DFT results

CuV$_2$O$_6$ (#2) / HISS / magnetic moment per formula unit 1.00 μB
ScF$_3$ (#190) / DFT (r2SCAN) / total magnetic moment 0.00 μB/formula unit
NaNO3 (Cc) / DFT (r2SCAN) / magnetic moment 0.00 μB per formula unit
Cr$_3$Al$_2$B$_2$ (#65) / DFT (PBEsol) (remark: not the ground state) / total spin moment 2.57 μB/formula unit
ScTi$_2$N$_3$ (#12) / DFT (r2SCAN) / total magnetic moment 0.00 μB/formula unit
Ni$_7$Pt (#225) / DFT (r2SCAN) / magnetic moment 5.58 μB per formula unit
TlAuSe$_2$ (#14) / r2SCAN+rVV10 / total spin moment per formula unit 0.00 μB
K3Bi8 (P-4m2) / DFT (r2SCAN) / net moment 0.00 μB per formula unit
Co$_3$FeNi$_2$ (#156) / DFT (r2SCAN) (remark: another spin order may be lower) / magnetic moment 9.46 μB/formula unit
NaZr$_2$N$_3$ (#164) / DFT (r2SCAN) / total spin moment 0.00 μB/formula unit
MnCo8 (I4/mmm) / DFT (r2SCAN) / total spin moment 17.99 μB per formula unit
ErCu2Si2 (No. 139) / DFT (PBEsol) (remark: other calculations of this phase find no net moment) / total spin moment per formula unit 2.49 μB
RbPuCO5 (P63/mmc) / LDA+U (remark: doubtful: it relaxed to a cell whose proportions differ from the given one's by over 8%; another spin order may be lower) / magnetic moment per formula unit 3.00 μB
VWSn (I4/mmm) / DFT (r2SCAN) / net magnetic moment 0.79 μB/formula unit
Ti$_{15}$WS$_{32}$ (#166) / r2SCANh (remark: the magnetic order is undecided) / magnetic moment 1.00 μB/formula unit
BaCaAu$_4$O$_8$ (#82) / hybrid DFT (HSE06) / total magnetic moment 0.00 μB/formula unit
Zn2Cr3O8 (P63mc) / hybrid DFT (HSE06) (remark: the magnetic order is undecided) / total spin moment per formula unit 6.00 μB
PbMnSBr$_2$ (#62) / r2SCAN+U+rVV10 / magnetic moment per formula unit 0.00 μB
Li$_{14}$Mn$_2$O$_9$ (#147) / N12 (remark: another spin order may be lower) / net magnetic moment 10.0 μB/formula unit
LiLaAs (P-6m2) / r2SCAN+rVV10 / total magnetic moment 0.9 μB per formula unit
KScRu2O6 (Amm2) / DFT (PBEsol) (remark: another spin order may be lower) / magnetic moment 1.50 μB per formula unit
Mn$_2$P$_2$O$_7$ (#14) / DFT-LDA (remark: not the ground state) / total magnetic moment per formula unit 10.00 μB
RbKBa$_2$Ti$_2$Nb$_2$O$_{12}$ (#6) / DFT (r2SCAN) / net moment 0.00 μB per formula unit
Fe$_4$Co$_5$ (#139) / rVV10 / total magnetic moment per formula unit 17.41 μB